crystal  space group  method  result
CdSnAsP  R3m  r2SCAN+rVV10  phonon free energy Fph(50 K) 30 meV per atom; phonon free energy Fph(100 K) 24 meV per atom; phonon free energy Fph(298 K) -32 meV per atom; phonon free energy Fph(600 K) -178 meV per atom; phonon free energy Fph(1000 K) -431 meV per atom
Be₃Al₂Si₆O₁₈ beryl  -  r2SCAN  phonon free energy Fph(50 K) 104 meV per atom; phonon free energy Fph(100 K) 104 meV per atom; phonon free energy Fph(200 K) 99 meV per atom; phonon free energy Fph(298 K) 90 meV per atom; phonon free energy Fph(600 K) 32 meV per atom; phonon free energy Fph(1000 K) -94 meV per atom
GaSiSe  R3̄m  r2SCAN+rVV10  phonon free energy Fph(50 K) 41 meV per atom; phonon free energy Fph(100 K) 37 meV per atom; phonon free energy Fph(200 K) 21 meV per atom; phonon free energy Fph(298 K) -5 meV per atom; phonon free energy Fph(600 K) -126 meV per atom; phonon free energy Fph(1000 K) -345 meV per atom
InSnSe  P-3m1  r2SCAN+rVV10  phonon free energy Fph(50 K) 21 meV per atom; phonon free energy Fph(100 K) 13 meV per atom; phonon free energy Fph(200 K) -16 meV per atom; phonon free energy Fph(298 K) -56 meV per atom; phonon free energy Fph(600 K) -223 meV per atom; phonon free energy Fph(1000 K) -505 meV per atom
SrCaCrF7  Pnma  r2SCAN+U  phonon free energy Fph(50 K) 50 meV per atom; phonon free energy Fph(100 K) 48 meV per atom; phonon free energy Fph(200 K) 35 meV per atom; phonon free energy Fph(298 K) 14 meV per atom; phonon free energy Fph(600 K) -91 meV per atom; phonon free energy Fph(1000 K) -287 meV per atom
Ba(PF6)F  P-1  r2SCAN  phonon free energy Fph(50 K) 67 meV per atom; phonon free energy Fph(100 K) 64 meV per atom; phonon free energy Fph(200 K) 50 meV per atom; phonon free energy Fph(298 K) 30 meV per atom; phonon free energy Fph(600 K) -69 meV per atom; phonon free energy Fph(1000 K) -255 meV per atom
C₁₀H₈MnN₆O₄S₂  P1̄  r2SCAN+rVV10  phonon free energy Fph(50 K) 172 meV per atom; phonon free energy Fph(100 K) 170 meV per atom; phonon free energy Fph(200 K) 163 meV per atom; phonon free energy Fph(298 K) 151 meV per atom; phonon free energy Fph(600 K) 93 meV per atom; phonon free energy Fph(1000 K) -26 meV per atom
CsCuC₂  P4₂/mmc  r2SCAN  phonon free energy Fph(50 K) 66 meV per atom; phonon free energy Fph(100 K) 60 meV per atom; phonon free energy Fph(200 K) 38 meV per atom; phonon free energy Fph(298 K) 7 meV per atom; phonon free energy Fph(600 K) -125 meV per atom; phonon free energy Fph(1000 K) -354 meV per atom
In₂VO₅  Pna2₁  r2SCAN+U  phonon free energy Fph(50 K) 64 meV per atom; phonon free energy Fph(100 K) 63 meV per atom; phonon free energy Fph(200 K) 54 meV per atom; phonon free energy Fph(298 K) 37 meV per atom; phonon free energy Fph(600 K) -50 meV per atom; phonon free energy Fph(1000 K) -221 meV per atom
Sr₃LaMn₂W₂O₁₂  P1  r2SCAN+U  phonon free energy Fph(50 K) 56 meV per atom; phonon free energy Fph(100 K) 54 meV per atom; phonon free energy Fph(200 K) 42 meV per atom; phonon free energy Fph(298 K) 22 meV per atom; phonon free energy Fph(600 K) -79 meV per atom; phonon free energy Fph(1000 K) -268 meV per atom
Cu₂InGaTe₄  I4̄  r2SCAN+rVV10  phonon free energy Fph(50 K) 22 meV per atom; phonon free energy Fph(100 K) 16 meV per atom; phonon free energy Fph(200 K) -10 meV per atom; phonon free energy Fph(298 K) -48 meV per atom; phonon free energy Fph(600 K) -207 meV per atom; phonon free energy Fph(1000 K) -479 meV per atom
alpha-PtO₂  P3̄m1  r2SCAN+rVV10  phonon free energy Fph(50 K) 80 meV per atom; phonon free energy Fph(100 K) 78 meV per atom; phonon free energy Fph(200 K) 71 meV per atom; phonon free energy Fph(298 K) 58 meV per atom; phonon free energy Fph(600 K) -15 meV per atom; phonon free energy Fph(1000 K) -166 meV per atom
rhombohedral Bi2Se3  R-3m  r2SCAN+rVV10  phonon free energy Fph(50 K) 18 meV per atom; phonon free energy Fph(100 K) 10 meV per atom; phonon free energy Fph(200 K) -20 meV per atom; phonon free energy Fph(298 K) -61 meV per atom; phonon free energy Fph(600 K) -233 meV per atom; phonon free energy Fph(1000 K) -521 meV per atom
Pb₂(BO₃)Br  P321  r2SCAN  phonon free energy Fph(50 K) 64 meV per atom; phonon free energy Fph(100 K) 59 meV per atom; phonon free energy Fph(200 K) 39 meV per atom; phonon free energy Fph(298 K) 11 meV per atom; phonon free energy Fph(600 K) -112 meV per atom; phonon free energy Fph(1000 K) -329 meV per atom
MgCoGe  P4/nmm  r2SCAN  phonon free energy Fph(50 K) 38 meV per atom; phonon free energy Fph(100 K) 36 meV per atom; phonon free energy Fph(200 K) 23 meV per atom; phonon free energy Fph(298 K) -1 meV per atom; phonon free energy Fph(600 K) -116 meV per atom; phonon free energy Fph(1000 K) -328 meV per atom
LaCoB3O7  Cmme  r2SCAN+U  phonon free energy Fph(50 K) 104 meV per atom; phonon free energy Fph(100 K) 103 meV per atom; phonon free energy Fph(200 K) 98 meV per atom; phonon free energy Fph(298 K) 88 meV per atom; phonon free energy Fph(600 K) 29 meV per atom; phonon free energy Fph(1000 K) -99 meV per atom
Li₂FeBr₄  Cmmm  r2SCAN+U  phonon free energy Fph(50 K) 25 meV per atom; phonon free energy Fph(100 K) 19 meV per atom; phonon free energy Fph(200 K) -4 meV per atom; phonon free energy Fph(298 K) -39 meV per atom; phonon free energy Fph(600 K) -190 meV per atom; phonon free energy Fph(1000 K) -450 meV per atom
Ca₃RuO₆  R3̄  r2SCAN  phonon free energy Fph(50 K) 61 meV per atom; phonon free energy Fph(100 K) 60 meV per atom; phonon free energy Fph(200 K) 52 meV per atom; phonon free energy Fph(298 K) 36 meV per atom; phonon free energy Fph(600 K) -51 meV per atom; phonon free energy Fph(1000 K) -222 meV per atom
Rb2PtSe2  Immm  r2SCAN+rVV10  phonon free energy Fph(50 K) 20 meV per atom; phonon free energy Fph(100 K) 13 meV per atom; phonon free energy Fph(200 K) -16 meV per atom; phonon free energy Fph(298 K) -55 meV per atom; phonon free energy Fph(600 K) -222 meV per atom; phonon free energy Fph(1000 K) -503 meV per atom
Sr4GeTe5  I4  r2SCAN+rVV10  phonon free energy Fph(50 K) 16 meV per atom; phonon free energy Fph(100 K) 8 meV per atom; phonon free energy Fph(200 K) -23 meV per atom; phonon free energy Fph(298 K) -66 meV per atom; phonon free energy Fph(600 K) -242 meV per atom; phonon free energy Fph(1000 K) -536 meV per atom
Ta₆S  P1̄  r2SCAN  phonon free energy Fph(50 K) 29 meV per atom; phonon free energy Fph(100 K) 25 meV per atom; phonon free energy Fph(200 K) 5 meV per atom; phonon free energy Fph(298 K) -27 meV per atom; phonon free energy Fph(600 K) -166 meV per atom; phonon free energy Fph(1000 K) -410 meV per atom
Sr₂NbWN₅  Cmc2₁  r2SCAN  phonon free energy Fph(50 K) 66 meV per atom; phonon free energy Fph(100 K) 63 meV per atom; phonon free energy Fph(200 K) 52 meV per atom; phonon free energy Fph(298 K) 33 meV per atom; phonon free energy Fph(600 K) -61 meV per atom; phonon free energy Fph(1000 K) -241 meV per atom
Rb₃Mn₂Br₂Cl₅  I4/mmm  r2SCAN+U+rVV10  phonon free energy Fph(50 K) 20 meV per atom; phonon free energy Fph(100 K) 13 meV per atom; phonon free energy Fph(200 K) -14 meV per atom; phonon free energy Fph(298 K) -54 meV per atom; phonon free energy Fph(600 K) -219 meV per atom; phonon free energy Fph(1000 K) -498 meV per atom
B11 TiAg  -  r2SCAN  phonon free energy Fph(50 K) 30 meV per atom; phonon free energy Fph(100 K) 26 meV per atom; phonon free energy Fph(200 K) 7 meV per atom; phonon free energy Fph(298 K) -23 meV per atom; phonon free energy Fph(600 K) -159 meV per atom; phonon free energy Fph(1000 K) -398 meV per atom
3R-CaGe₂  -  r2SCAN  phonon free energy Fph(50 K) 30 meV per atom; phonon free energy Fph(100 K) 27 meV per atom; phonon free energy Fph(200 K) 8 meV per atom; phonon free energy Fph(298 K) -21 meV per atom; phonon free energy Fph(600 K) -155 meV per atom; phonon free energy Fph(1000 K) -391 meV per atom
ZnGaON  Pca21  r2SCAN  phonon free energy Fph(50 K) 68 meV per atom; phonon free energy Fph(100 K) 67 meV per atom; phonon free energy Fph(200 K) 58 meV per atom; phonon free energy Fph(298 K) 42 meV per atom; phonon free energy Fph(600 K) -42 meV per atom; phonon free energy Fph(1000 K) -209 meV per atom
In₄AsP₃  P4̄3m  r2SCAN+rVV10  phonon free energy Fph(50 K) 35 meV per atom; phonon free energy Fph(100 K) 30 meV per atom; phonon free energy Fph(200 K) 11 meV per atom; phonon free energy Fph(298 K) -19 meV per atom; phonon free energy Fph(600 K) -152 meV per atom; phonon free energy Fph(1000 K) -387 meV per atom
cooperite (PtS)  -  r2SCAN  phonon free energy Fph(50 K) 46 meV per atom; phonon free energy Fph(100 K) 42 meV per atom; phonon free energy Fph(200 K) 27 meV per atom; phonon free energy Fph(298 K) 3 meV per atom; phonon free energy Fph(600 K) -112 meV per atom; phonon free energy Fph(1000 K) -322 meV per atom
trigonal Mg₃As₂  -  r2SCAN  phonon free energy Fph(50 K) 34 meV per atom; phonon free energy Fph(100 K) 31 meV per atom; phonon free energy Fph(200 K) 14 meV per atom; phonon free energy Fph(298 K) -13 meV per atom; phonon free energy Fph(600 K) -140 meV per atom; phonon free energy Fph(1000 K) -367 meV per atom
Y₂FeCrO₆  P2₁/c  r2SCAN+U  phonon free energy Fph(50 K) 65 meV per atom; phonon free energy Fph(100 K) 64 meV per atom; phonon free energy Fph(200 K) 57 meV per atom; phonon free energy Fph(298 K) 41 meV per atom; phonon free energy Fph(600 K) -41 meV per atom; phonon free energy Fph(1000 K) -206 meV per atom
Sr₅Si₂N₆  C2/c  r2SCAN  phonon free energy Fph(50 K) 64 meV per atom; phonon free energy Fph(100 K) 62 meV per atom; phonon free energy Fph(200 K) 50 meV per atom; phonon free energy Fph(298 K) 30 meV per atom; phonon free energy Fph(600 K) -67 meV per atom; phonon free energy Fph(1000 K) -250 meV per atom
Y(SeO3)2  P21/c  r2SCAN  phonon free energy Fph(50 K) 65 meV per atom; phonon free energy Fph(100 K) 63 meV per atom; phonon free energy Fph(200 K) 52 meV per atom; phonon free energy Fph(298 K) 33 meV per atom; phonon free energy Fph(600 K) -62 meV per atom; phonon free energy Fph(1000 K) -242 meV per atom